1. Ba2SO (space group Pnnm, no. 58): SevenNet-l3i5 (machine-learned potential) unit-cell volume 225.0 Å³, number of formula units Z 2
2. ordered YSe0.5S0.5 (space group P4/mmm, no. 123): DFT (LDA) unit-cell volume 84.98 Å³, number of atoms in the cell 4
3. HfTiMoPt (space group P4mm, no. 99): PET-OMat-S (machine-learned potential) unit-cell volume 68.04 Å³, number of formula units Z 1
4. Sb2SeS2 (space group R3m, no. 160): r²SCAN+rVV10 unit-cell volume (hexagonal axes, Z = 3) 378.4 Å³
5. V4S7 (space group P-3, no. 147): DFT-r2SCAN unit-cell volume (Z = 2) 392.3 Å³, volume per atom 17.83 Å³
6. Sn2IrO6 (space group Pbcn, no. 60): r²SCAN+rVV10 unit-cell volume 411.8 Å³, number of formula units Z 4
7. La3Rh2 (space group R-3): DFT-r2SCAN unit-cell volume (hexagonal axes) 1191 Å³, number of formula units Z 9
8. WMoS4 (space group Pm): rev-vdW-DF2 unit-cell volume 218.0 Å³, number of formula units Z 2
9. Ti3Sn2O10 (space group P4_2/mnm, no. 136): r²SCAN+rVV10 unit-cell volume (30 atoms) 330.6 Å³, volume per atom 11.02 Å³
10. YPt4In (space group F-43m): DFT-PBEsol unit-cell volume 428.9 Å³, number of atoms in the cell 24
11. claudetite II (As2O3): DFT-r2SCAN unit-cell volume (20 atoms) 326.0 Å³
12. Laves phase RbBi2: r²SCAN+rVV10 unit-cell volume (Z = 8) 880.7 Å³, volume per atom 36.70 Å³
13. W5AuBi (space group P4mm, no. 99): DFT-r2SCAN unit-cell volume 1431 Å³, number of formula units Z 11
14. ErPt (space group P6_3/mmc, no. 194): DFT-r2SCAN unit-cell volume 90.48 Å³, number of atoms in the cell 4
15. ScTiH6 (space group R-3m, no. 166): DFT-r2SCAN unit-cell volume (hexagonal axes) 148.6 Å³, number of formula units Z 3
16. Mg3P2 (space group P-3m1, no. 164): r²SCAN+D3(BJ) unit-cell volume 94.71 Å³, number of formula units Z 1
17. gamma-CuTi-type TiAg: optB88-vdW unit-cell volume 68.93 Å³, number of atoms in the cell 4
18. Cs3C8 (space group P-6m2, no. 187): r²SCAN+rVV10 unit-cell volume (Z = 1) 329.4 Å³
19. Si3Ge2Sn (space group P3m1, no. 156): LAK unit-cell volume (Z = 1) 145.2 Å³, volume per atom 24.19 Å³
20. Cd2Hg2STe3 (space group R3m): Stillinger-Weber (force field) unit-cell volume (hexagonal axes) 753.3 Å³, number of formula units Z 3
21. fluorite-type LaH2: revTPSS unit-cell volume (12 atoms) 179.6 Å³, volume per atom 14.97 Å³
22. Cu3Cr4Se8 (space group Imm2, no. 44): DFT-r2SCAN unit-cell volume 586.2 Å³, number of atoms in the cell 30
23. Ac2MnSbS6 (space group P2_1/c, no. 14): DFT-r2SCAN unit-cell volume (Z = 2) 481.6 Å³
24. NaLa(O2)2 (space group I4_1/amd, no. 141): DFT-r2SCAN unit-cell volume (24 atoms) 313.0 Å³
25. Na2HfF6 (space group P-62m, no. 189): DFT-r2SCAN unit-cell volume (9 atoms) 99.81 Å³
26. 3R-CaSi2: DFT-r2SCAN unit-cell volume (hexagonal axes) 201.7 Å³, number of atoms in the cell 9
27. Ti2WRu3 (space group P4/mmm): PET-OMat-S (machine-learned potential) unit-cell volume 88.32 Å³, number of formula units Z 1
28. Sn3Ge4C (space group P3m1, no. 156): DFT-r2SCAN unit-cell volume 192.0 Å³, number of atoms in the cell 8
29. alpha-CsPbI3 (space group Pm-3m): PET-OMAD-S (machine-learned potential) unit-cell volume (Z = 1) 243.3 Å³
30. Au2SiS3 (space group Cmc21): MACE-MPA-0 (machine-learned potential) unit-cell volume 567.2 Å³, number of atoms in the cell 24
31. SrAgGe2 (space group Pnma, no. 62): DFT-r2SCAN unit-cell volume (Z = 4) 369.1 Å³
32. Cu2InBi2 (space group P2_1/m, no. 11): DFT-PBEsol unit-cell volume 223.0 Å³, number of atoms in the cell 10